DFT results

1. AlRuAs in P4/nmm: LDA unit-cell volume (6 atoms) 93.05 Å³
2. Bi2Sn2Se5 in C2/m: r²SCAN+rVV10 volume of the conventional unit cell (Z = 2) 527.9 Å³
3. La2MnPdO6 in P21/c: r2SCAN volume of the unit cell (20 atoms) 250.8 Å³
4. ScInN2 in C2/m: SevenNet-0 (machine-learned potential) conventional cell volume 196.2 Å³, number of formula units Z 4, volume per atom 12.26 Å³
5. CrSCl in Pmmn: r²SCAN+rVV10 cell volume V (Z = 2) 119.6 Å³
6. V3Sb2 in R-3m: PBEsol unit cell volume (hexagonal axes) 519.3 Å³, number of atoms in the cell 30
7. NaLaMoO5 in P4/nmm: PET-MAD-S 1.6 (machine-learned potential) conventional cell volume (16 atoms) 256.0 Å³, volume per atom 16.00 Å³
8. ordered Sr0.5Ca0.5S in R-3m: LDA unit cell volume (hexagonal axes) 284.5 Å³, number of atoms in the cell 12
9. Lu5Si3 in P6_3/mcm: rev-vdW-DF2 unit cell volume 353.0 Å³, number of atoms in the cell 16, volume per atom 22.06 Å³
10. Ge2Bi2TeSe5 in Cm: MACE-MPA-0+D3(BJ) (machine-learned potential) conventional cell volume 562.4 Å³, number of formula units Z 2
11. MnCr4VS8 in P2/m: r2SCAN volume of the conventional unit cell (Z = 1) 240.0 Å³, volume per atom 17.14 Å³
12. Sc4CuSeS2 in P2/m: r2SCAN volume of the conventional unit cell (Z = 1) 149.5 Å³
13. La2Zn3Al in Cm: LDA cell volume V (Z = 2) 252.5 Å³, volume per atom 21.04 Å³
14. Eu2SnCl6 in P-3m1: r²SCAN+rVV10 cell volume V 244.4 Å³, number of formula units Z 1
15. CaIrSi in P4/nmm: PBE cell volume V (Z = 2) 119.5 Å³
16. Ti2SiGe in P2/m: r2SCAN conventional cell volume 60.80 Å³, number of formula units Z 1
17. Ti6GaAs2 in P-62m: r2SCAN cell volume 145.3 Å³, number of atoms in the cell 9
18. YScSi in I4/mmm: BEEF-vdW conventional cell volume 271.9 Å³, number of atoms in the cell 12, volume per atom 22.66 Å³
19. 3R-MoS2 in R3m: PET-OMAD-S+D3(BJ) (machine-learned potential) cell volume (hexagonal axes) 145.5 Å³, number of formula units Z 3
20. In5GaN5As in P3m1: PET-OMAD-S (machine-learned potential) unit cell volume 197.4 Å³, number of atoms in the cell 12
21. KCuS in Pnma: PET-OMAD-S (machine-learned potential) conventional cell volume (12 atoms) 344.4 Å³
22. Cd3Cu in P4/mmm: PET-OMAD-S (machine-learned potential) unit-cell volume 71.65 Å³, number of formula units Z 1, volume per atom 17.91 Å³
23. KRuO3 in P2_1/c: HSE06 conventional cell volume (Z = 4) 403.7 Å³
24. Co2GaAl in P4/mmm: MACE-MPA-0 (machine-learned potential) unit cell volume 47.04 Å³, number of formula units Z 1, volume per atom 11.76 Å³
25. Cu2O3 in Fdd2: r²SCAN+U+rVV10 unit cell volume 387.6 Å³, number of formula units Z 8
26. PbZr2O6 in P21/c: r2SCAN cell volume V 444.2 Å³, number of formula units Z 4, volume per atom 12.34 Å³
27. corundum-type V2O3: r2SCAN cell volume (hexagonal axes) 300.1 Å³, number of formula units Z 6, volume per atom 10.00 Å³
28. ScWC2 in P6_3/mmc: r2SCAN cell volume 88.56 Å³, number of atoms in the cell 8
29. MgNb2O6 in Pbcn: r2SCAN unit cell volume (Z = 4) 408.6 Å³, volume per atom 11.35 Å³
30. Mg2CrBi in P2/m: r²SCAN+rVV10 cell volume V 1866 Å³, number of atoms in the cell 80, volume per atom 23.32 Å³
31. AgHS in Aem2: rev-vdW-DF2 unit cell volume (12 atoms) 221.6 Å³
32. TeO2 in P4_2/mnm: r2SCAN unit cell volume (6 atoms) 86.82 Å³